Within a photodiode's simulation (drift-diffusion from r2SCAN and HSE06, with an input set by hand), MgSnP2 [I-42d] (wavelength: 470, thickness: 500, diameter: 20, bias: 1.2, gap: HSE06, bands: semilocal, shift: -0.2) (remark: with an input set by hand) is found to have a photodiode bandwidth of 46.31 GHz, a quantum efficiency at 470 nm of 100 %, a bandwidth-efficiency product of 46.27 GHz and a saturation current density of 9433.0 A/cm². Cs3Pb2PaO6 [P-3m1] was studied in r2SCAN, where its mean electron effective mass equals 2.00 electron masses. Ru2CoAl3 [P4/mmm] was studied in r2SCAN, where its lattice constant a equals 2.938 Å and its lattice constant c equals 8.807 Å. Within r2SCAN, DyCd4 [Imma] is found to have a mean energy of a set of vacancies of 0.79 eV. TiAl3-type NbGa3 was studied in r2SCAN, where its interband ε2 (0.5 eV) equals 5.7, its interband ε2 (0.75 eV) equals 9.9, its interband ε2 (1 eV) equals 11, its interband ε2 (1.25 eV) equals 12, its interband ε2 (1.5 eV) equals 15 and its interband ε2 (2 eV) equals 24. Within r2SCAN, the amorphous Al2O3–crystalline NbWC2 interface, with 7 O/nm² at the interface (remark: a learned potential made the glass; this method failed its lab check) is found to have an effective work function of 5.034 eV. Within MVS, BaAu2SiTe3Se [P1] (-0.8% uniaxial strain parallel to [100]) is found to have a calculated band gap of 1.0 eV. Within r2SCAN-L, Ga_Ge in Pd2Ge [I4/mmm] (1 of 8 replaced) is found to have a density of states within about 0.4 eV of the Fermi level of 0.436 states/eV per atom. MnPd19 [P4/mmm] was studied in Meep, on r2SCAN, where its wire-grid extinction ratio at 193 nm equals 6.7 dB and its wire-grid transmittance at 193 nm equals 21 %. MnFe2 [Immm] was studied in r2SCAN, where its mean Bader charge (Mn) equals 0.24 e and its mean Bader charge (Fe) equals -0.12 e. Within r2SCAN+rVV10 with HSE06 band edges, interstitial S in PdGeS3 [C2/m] (remark: further charges may be stable) is found to have a zero phonon line (electron capture at charge +2) of 1.86 eV, a relaxation energy (electron capture at charge +2) of 0.43 eV, a mean phonon energy (electron capture at charge +2) of 24 meV, a lower bound on the Huang Rhys factor (electron capture at charge +2) of 17.9, a classical barrier to nonradiative capture (electron capture at charge +2) of 1.22 eV and an emission peak if radiative (electron capture at charge +2) of 1.44 eV. Ti2Cu3 [Cmcm] (shear strain of +3% between the [001] and [100] directions) was studied in PBEsol+DMFT, where its largest lasting moment of a d shell in the paramagnet equals 0.425 μB, its largest instantaneous moment of a d shell equals 1.714 μB and its mass enhancement of the quasiparticles equals 1.395.